Simulation summary

Mg₈CoSn₂ [C2/m] | r²SCAN | plasma frequency: 2.79 eV | rms Fermi velocity: 4.03 ×10⁵ m/s | resistivity times mean free path: 28.8 ×10⁻¹⁶ Ω m² | lowest plasma frequency: 2.49 eV | highest plasma frequency: 2.97 eV | resistivity times mean free path along best axis: 25.0 ×10⁻¹⁶ Ω m²
Y3Sc3IrSi2 [P-62m] | r²SCAN | plasma frequency: 1.80 eV | rms Fermi velocity: 2.02 ×10⁵ m/s | resistivity times mean free path: 34.2 ×10⁻¹⁶ Ω m² | lowest plasma frequency: 1.56 eV | highest plasma frequency: 2.21 eV | resistivity times mean free path along best axis: 23.7 ×10⁻¹⁶ Ω m²
TaMn₂Ni₉ [P4/mmm] | r²SCAN | plasma frequency: 3.37 eV | rms Fermi velocity: 3.24 ×10⁵ m/s | resistivity times mean free path: 17.0 ×10⁻¹⁶ Ω m² | lowest plasma frequency: 2.43 eV | highest plasma frequency: 3.75 eV | resistivity times mean free path along best axis: 14.2 ×10⁻¹⁶ Ω m²
CaYNi2Al4 [Amm2] | r²SCAN | plasma frequency: 4.01 eV | rms Fermi velocity: 4.66 ×10⁵ m/s | resistivity times mean free path: 15.4 ×10⁻¹⁶ Ω m² | lowest plasma frequency: 3.51 eV | highest plasma frequency: 4.79 eV | resistivity times mean free path along best axis: 11.8 ×10⁻¹⁶ Ω m²
Ca₈IrSn₂ [C2/m] | r²SCAN | plasma frequency: 1.74 eV | rms Fermi velocity: 2.67 ×10⁵ m/s | resistivity times mean free path: 50.3 ×10⁻¹⁶ Ω m² | lowest plasma frequency: 1.18 eV | highest plasma frequency: 2.18 eV | resistivity times mean free path along best axis: 37.8 ×10⁻¹⁶ Ω m²
La3AgZn3 [Imm2] | r²SCAN | plasma frequency: 3.08 eV | rms Fermi velocity: 3.24 ×10⁵ m/s | resistivity times mean free path: 18.0 ×10⁻¹⁶ Ω m² | lowest plasma frequency: 2.45 eV | highest plasma frequency: 3.45 eV | resistivity times mean free path along best axis: 13.7 ×10⁻¹⁶ Ω m²
Ca2Ir5Ga4 [Fmmm] | r²SCAN | plasma frequency: 3.19 eV | rms Fermi velocity: 3.32 ×10⁵ m/s | resistivity times mean free path: 19.2 ×10⁻¹⁶ Ω m² | lowest plasma frequency: 1.86 eV | highest plasma frequency: 4.56 eV | resistivity times mean free path along best axis: 10.9 ×10⁻¹⁶ Ω m²
NpNi₂Ge₂ [I4/mmm] | r²SCAN | plasma frequency: 3.46 eV | rms Fermi velocity: 3.22 ×10⁵ m/s | lowest plasma frequency: 3.14 eV | highest plasma frequency: 4.01 eV
Mn₃Zr₃S₈ [R3̄m] | r²SCAN | plasma frequency: 2.28 eV | rms Fermi velocity: 3.78 ×10⁵ m/s | resistivity times mean free path: 36.7 ×10⁻¹⁶ Ω m² | lowest plasma frequency: 1.45 eV | highest plasma frequency: 2.59 eV | resistivity times mean free path along best axis: 28.7 ×10⁻¹⁶ Ω m²
HfTiPd [P4/nmm] | r²SCAN | plasma frequency: 4.27 eV | rms Fermi velocity: 4.55 ×10⁵ m/s | resistivity times mean free path: 12.8 ×10⁻¹⁶ Ω m² | lowest plasma frequency: 3.45 eV | highest plasma frequency: 4.62 eV | resistivity times mean free path along best axis: 11.2 ×10⁻¹⁶ Ω m²
Ba2Rh3PdSn4 [P-4m2] | r²SCAN | plasma frequency: 3.74 eV | rms Fermi velocity: 4.19 ×10⁵ m/s | resistivity times mean free path: 15.8 ×10⁻¹⁶ Ω m² | lowest plasma frequency: 2.05 eV | highest plasma frequency: 4.34 eV | resistivity times mean free path along best axis: 11.7 ×10⁻¹⁶ Ω m²
FeCo₇ [Cmmm] | r²SCAN | plasma frequency: 6.94 eV | rms Fermi velocity: 6.05 ×10⁵ m/s | resistivity times mean free path: 7.81 ×10⁻¹⁶ Ω m² | lowest plasma frequency: 6.76 eV | highest plasma frequency: 7.28 eV | resistivity times mean free path along best axis: 6.21 ×10⁻¹⁶ Ω m²